DFT results

Crystal; Space group; System; Theory; Phonon frequency at which cumulative κ_lat reaches 50% of the total [cm⁻¹]; Phonon frequency at which cumulative κ_lat reaches 90% of the total [cm⁻¹]
CaLuO(BO3); Pnma; at 600 K; DFT-r2SCAN; 55; 312
Cr5Ge3; I4/mcm; at 600 K; DFT-r2SCAN; 69; 195